Simulation summary

HfSnO4 in Cmmm, at 3 gigapascals
functional: DFT-PBEsol
lowest optical-branch frequency at the BZ center (negative for an imaginary mode): 108.5 cm-1
direction-averaged lattice contribution to the thermal conductivity at 300 K: 31.41 W/(m K)
isotopically pure lattice thermal conductivity κ_pure at 300 K, averaged over x, y and z: 31.99 W/(m K)

ordered Ga0.5Al0.5As0.5Sb0.5 in P3m1
functional: PET-MAD-S 1.6 (machine-learned potential)
lowest optical-branch frequency at the BZ center (negative for an imaginary mode): 36.71 cm-1